Calculated properties

With r2SCAN with HSE06 band edges, we obtain for the point defect F_O in GeNb2O6 (Cc, #9) (Wyck. 4a, frac. coords. 0.06 0.08 0.29) (remark: further charges may be stable) an emission FWHM at 300 K for hole capture in charge state 0 of 0.55 eV.